[r2SCAN] Mn2OSe in #33: calculated minimum direct band gap = 1.87 eV
[HSE06] Pb2OF2 in P-4m2: calculated minimum direct band gap = 1.45 eV
[HSE06] MoCs2O2S2 in #15: calculated minimum direct band gap = 3.26 eV
[HSE06] RbSbF6 in #148: calculated minimum direct band gap = 7.77 eV